Computed values

rev-vdW-DF2 predicts that 3R-tantalum(IV) sulfide has a sliding energy barrier of 1.54 meV Å⁻².
r2SCAN+D4 gives titanium nitride iodide (#166) a sliding energy barrier of 0.70 meV Å⁻² and a barrier height for layer gliding (at the higher-barrier gap where there are two) of 0.70 meV Å⁻².
r2SCAN+rVV10 predicts that Ti2CCl2 (#166) has a sliding energy barrier of 1.18 meV Å⁻².
r2SCAN+D4 predicts that TiTeSe (#156) has a sliding energy barrier of 2.30 meV Å⁻² and a barrier height for layer gliding (at the higher-barrier gap where there are two) of 2.30 meV Å⁻².